Calculated properties

We ran DFT (PBEsol) on MgIn₂HfO₆ (R3) and found that its conventional cell volume (hexagonal axes) is 361.9 Å³ and its number of atoms in the cell is 30.